Calculated properties

Compound; Symmetry; Method; Result
orthorhombic Tb2FeC4; Ibam; DFT-r2SCAN; "shear modulus 68.8 GPa; Young's modulus 179 GPa; Poisson ratio 0.30; density 7.70 g/cm³; hydrostatic bulk modulus 150 GPa; universal anisotropy index 1.1"
orthorhombic YTi2O5; Pmn21; r²SCAN+U; "shear modulus 51 GPa; Young's modulus 131 GPa"